Simulation summary

| Crystal | Space group | Case | expt. | Functional | Remark | Result |
|---|---|---|---|---|---|---|
| ScGaAl2N4 | Cmmm | at 4 GPa | - | DFT-HSE06 | - | computed minimum direct band gap 3.589 eV |
| strontium thioaluminate | Cccm | - | - | r2SCAN+U ΔSCF, scaled to measurement | - | estimated lowest 4f→5d absorption energy of Ce³⁺ 3.20 eV |
| ErCuGe | P63mc | (10-12) surface plane, outermost layer Cu, subsurface Ge and 2 Er and, on the other side, outermost layer Ge, subsurface Cu and 2 Er | - | DFT-r2SCAN | - | mean surface excess energy per unit area 1.40 J m⁻²; directionally averaged mean tensile surface stress f 0.9 N/m |
| Ge2S3Te | Pmn21 | - | - | rVV10 | - | lowest q = 0 optical phonon frequency ν_opt (minus sign if imaginary) -25.21 cm^-1 |
| spinel cadmium aluminum sulfide | - | - | density = 3.65 g/cm³ (spinel, high-pressure phase, made at 4.5 GPa and 400 C, X-ray density) | DFT-r2SCAN | - | crystal density 3.58 g/cm³; cohesive energy of the solid 4.01 eV atom⁻¹ |
| cubic HfN(100) on a tetragonal BaTiO3(100) substrate | - | - | - | r2SCAN+rVV10 | this method failed a lab check: work of separation | work of separation 2.22 J m⁻² |
| Bi4Te3Se3 | R3m | - | - | r2SCAN+rVV10 | - | energy offset between the first and second valence bands 0.22 eV |
| Co2Ni3Ir | C2/m | - | - | DFT-r2SCAN | - | Fermi-level density of states g(EF) in the presence of SOC 0.97 per eV per atom; spin-orbit-corrected cohesive energy E_coh 4.86 eV atom⁻¹ |
| CH7ClCuN2O6 | Pnma | - | - | r2SCAN+U+rVV10 | - | distance to the convex hull 461 meV atom⁻¹; crystal density 2.34 g/cm³ |
| Sc2GaAl2 | P4/mbm | - | - | DFT-r2SCAN | - | imaginary part of the interband dielectric function at 3 eV 12; imaginary part of the interband dielectric function at 5 eV 9.5 |
| Si0.15625Ge0.84375/Si0.5Ge0.5 on Ge(001) | - | - | - | HSE06 + spin-orbit coupling | - | conduction band offset ΔEc (positive if lower in Si0.15625Ge0.84375) -0.366 eV; valence band offset ΔEv (positive if lower in Si0.5Ge0.5) 0.190 eV; computed bandgap of Si0.15625Ge0.84375 0.844 eV; computed bandgap of Si0.5Ge0.5 0.668 eV |
| TaPd2 | Immm | - | - | vdW-DF-cx | - | N(E) within ~0.2 eV of EF 0.584 states/eV per atom; avg. Fermi velocity vF 5.284 10⁵ m/s |
| Zr2PdAl3 | P63/mmc | - | - | DFT-r2SCAN | - | site-resolved magnetic moment (Zr) 0.50 μB; site-resolved magnetic moment (Pd) 0.05 μB |
| TeSe2 | C2/m | isolated sheet, 4-layer | - | GW (G0W0 from r2SCAN) | - | computed minimum direct band gap 1.551 eV |
| KMnP | P4/nmm | - | - | DFT-r2SCAN | - | avg. spin mag. moment per Mn (own + induced) 4.54 μB |
| RaB2C2 | I4/mcm | - | - | DFT-r2SCAN | - | electric field gradient Vzz at C 2.86 ×10²¹ V/m²; asymmetry parameter of the electric field gradient at C 0.02 |
| CoRh4Zn2Sn | P4/mmm | - | - | DFT-r2SCAN | - | Co-site μ_spin magnitude (incl. SOC) 2.36 μB; Rh-site μ_spin magnitude (incl. SOC) 0.30 μB; net spin magnetisation including spin-orbit coupling 3.38 μB per formula unit |
| Sc2Ir5ZnSi2 | P4/mbm | - | - | DFT-r2SCAN | - | imaginary part of the interband dielectric function at 3 eV 14; imaginary part of the interband dielectric function at 5 eV 10 |
| La2MnIn8 | P4/mmm | - | - | DFT-r2SCAN | metallic, and in good metals electrons carry most of the heat | bulk-to-shear modulus ratio 1.71; vl 3.63 km s⁻¹; speed of sound (transverse waves) 2.08 km s⁻¹; vm 2.31 km s⁻¹; ΘD 232 K; κ_min 0.49 W/(m·K) |
| Ni3Sn4 | C2/m | isolated Zr solute atom | - | DFT-r2SCAN | it replaces Sn | enthalpy of solution at saturation 1.18 eV; change in volume on solute incorporation 0.3 Å³ per solute atom |
| R-3m CdCN2(01-12) on P4/nmm SnO(001) | - | - | - | r2SCAN+rVV10 with HSE06 band edges | - | valence band offset ΔEv (positive if lower in SnO) -1.03 eV; conduction band offset ΔEc (positive if lower in SnO) 2.33 eV |
| Ba2LaCu2TaO8 | P4/mmm | - | - | DFT-r2SCAN | - | shear modulus G 79 GPa; E-modulus 200 GPa |
| perovskite yttrium orthoscandate | - | O 1s core electrons | - | DFT-HSE06 | - | binding energy EB (E_VBM = 0) 526.14 eV |
| indium gallium zinc oxide | P2/m | (W_In + Ga_Zn) complex, atomically ordered alloy | - | PBE0 | Ga_Zn–W_In(+4) may not be converged | transition level (4+/3+) above Ev 2.29 eV |
| BaGa2Se4 | Cccm | - | density = 4.78 g/cm³ (SrAl2Se4 type, directly measured density) | r2SCAN+rVV10 | - | distance to the convex hull 0.0 meV atom⁻¹; cohesive energy of the solid 4.00 eV atom⁻¹; crystal density 4.91 g/cm³ |
| Hf3NbSe8 | R-3m | - | - | r2SCAN+rVV10 | - | ΔHf -1.36 eV atom⁻¹ |
| lithium hypomanganate | Pmn21 | - | - | r2SCAN+U and HSE06 | - | optical permittivity ε_opt 3.16; ionic contribution to the dielectric constant 3.63; real part of the refractive index 1.78; linear birefringence 0.047; below-gap reflectance 0.078; electronic polarizability 8.25 Å³ per formula unit |
| Nb5GaSn2 | I4/mcm | isolated Mn solute atom | - | DFT-r2SCAN | it replaces Nb | enthalpy of solution at saturation 0.23 eV; change in volume on solute incorporation -2.9 Å³ per solute atom; μ_solute 3.5 μB |
| ScIrSi | P-62m | - | - | DFT-r2SCAN | - | plasma energy 4.35 eV; RMS Fermi velocity 6.67 ×10⁵ m/s; ρ0 × λ 18.0 ×10⁻¹⁶ Ω m²; ħω_p,min 1.97 eV; highest plasma frequency ωp in any direction 7.01 eV; ρ0λ along the best axis 7.42 ×10⁻¹⁶ Ω m² |
| Te7Se2 | P2/c | - | - | DFT-r2SCAN | - | crystal density 5.24 g/cm³; E_compound − E_competing phases 38 meV atom⁻¹; cohesive energy of the solid 2.30 eV atom⁻¹ |
| KLiBeF4 | P63 | hole-type charge carriers | - | HSE06 + spin-orbit coupling | The holes are so heavy that they may hop rather than move in bands, which the calculation assumes | Seebeck coefficient at 900 K and a carrier concentration of 1e+18 cm⁻³ 892 uV/K; Seebeck coefficient at 900 K and a carrier concentration of 1e+19 cm⁻³ 694 uV/K; Seebeck coefficient at 900 K and a carrier concentration of 1e+20 cm⁻³ 495 uV/K; Seebeck coefficient at 900 K and a carrier concentration of 1e+21 cm⁻³ 296 uV/K |
| La2RhCu3Sn4 | P-4m2 | - | - | DFT-r2SCAN | - | La-5d N(EF) per eV per La atom 0.63; La-4f N(EF) per eV per La atom 0.096; Rh-4d N(EF) per eV per Rh atom 0.82; Cu-3d N(EF) per eV per Cu atom 0.10; Sn-5s N(EF) per eV per Sn atom 0.060; Sn-5p N(EF) per eV per Sn atom 0.34 |